r2SCAN+U gives KFe2O4(O2) in P-1 a volume of 12.5 Å³/atom. r2SCAN+rVV10 gives La5P4Se in Immm a volume of 27.7 Å³/atom. BEEF-vdW predicts that SnSi6C in Cm has a volume of 18.8 Å³/atom. r2SCAN meta-GGA predicts that Sr3Zn2In in P4/mmm has a volume of 30.7 Å³/atom. r2SCAN meta-GGA gives MnWP2 in P63/mmc (remark: doubtful) a volume of 13.8 Å³/atom. BEEF-vdW gives AuCuIn2Te4 in I-4 a volume of 33.8 Å³/atom. r2SCAN meta-GGA gives ScZr2Au in P4mm a volume of 21.7 Å³/atom. SevenNet-l3i5 (machine-learned potential) predicts that Ni2AgSi in P4/mmm has a volume of 12.7 Å³/atom.